Computed values

Within r²SCAN, Sn2Pb2GeSTe4 (Imm2) (-1% biaxial strain in the (001) plane) is found to have a longest Te bond length in the first coordination shell of 3.477 Å and a strain perpendicular to the (001) plane of 0.107 %.